Computed values

ScAs3S6 [P21/m]
functional: r2SCAN + spin-orbit coupling
remark: The undoped crystal's own electrons and holes change the coefficient by 10 μV/K or more up to 10¹⁸ per cm³ at 600 K and up to 10¹⁹ at 900 K, and the second set's often at heavier doping and lower temperature too. Those values, of which some even have their sign reversed, hang on the gap, and on giving electrons and holes the same relaxation time. r2SCAN usually makes a gap too narrow. HSE06 gives these bands a gap of 1.25 eV
intrinsic σ/τ at 600 K: 0.0047 ×10¹⁸ per Ω m s
intrinsic σ/τ at 900 K: 0.090 ×10¹⁸ per Ω m s

RuAgZn [P4/nmm]
functional: r2SCAN meta-GGA
optical dielectric constant (real part, 633 nm): -14
imaginary permittivity ε″ at 633 nm: 31

Rb2KErCl6 [P21/c]
functional: r2SCAN+rVV10
atomic volume: 31.4 Å^3/atom

trigonal AlInMnF6 [P312]
functional: r2SCAN+U and HSE06
elastic stiffness constant C11: 79.9 GPa
elastic stiffness constant C12: 53.8 GPa
elastic stiffness constant C13: 25.3 GPa
elastic stiffness constant C33: 39.3 GPa
elastic stiffness constant C44: 9.8 GPa
elastic stiffness constant C15: 3.8 GPa